With PET-MAD-S 1.6 (machine-learned potential), we obtain for lithium hexafluorotantalate [P4_2/mcm, tetragonal] a unit cell volume (Z = 2) of 192.3 Å³.
With AM05, we obtain for MgO [F-43m] a unit cell volume of 96.61 Å³ and a number of atoms in the cell of 8.
With DFT (LDA), we obtain for UNaO4 [R-3m, rhombohedral] a unit cell volume (hexagonal axes, 18 atoms) of 227.3 Å³.
Calculations on LiSrP [Cmcm] with DFT (LDA) yield a unit cell volume of 250.8 Å³, a number of formula units Z of 4 and a volume per atom of 20.90 Å³.
With DFT-r2SCAN, we obtain for Heusler SnNi2Hf a unit cell volume of 241.6 Å³ and a number of formula units Z of 4.
Calculations on aluminum selenide [I4_1md, tetragonal] with DFT-PBEsol yield a unit cell volume of 544.0 Å³ and a number of atoms in the cell of 20.
With MACE-MPA-0 (machine-learned potential), we obtain for GeSi6C [Pm, monoclinic] a unit cell volume of 143.2 Å³, a number of formula units Z of 1 and a volume per atom of 17.90 Å³.
Calculations on SnIn2ZnN4 [I-42m, tetragonal] with DFT-r2SCAN yield a unit cell volume (16 atoms) of 232.5 Å³.